Computed values

r2SCAN meta-GGA predicts that A15 Nb<sub>3</sub>Sn has a unit cell volume of 149.2 Å³ and a number of formula units Z of 2.

mBEEF predicts that HfTi<sub>2</sub>VN<sub>4</sub> in P3m1, trigonal has a unit cell volume of 77.62 Å³ and a number of atoms in the cell of 8.

r2SCAN+rVV10 predicts that In<sub>6</sub>AlP<sub>4</sub>As<sub>3</sub> in R3m, rhombohedral has a unit cell volume (hexagonal axes, 42 atoms) of 1084 Å³.

DFT (PBEsol) predicts that Sc2In2AlN5 in R3m has a unit cell volume (hexagonal axes) of 334.6 Å³ and a number of formula units Z of 3.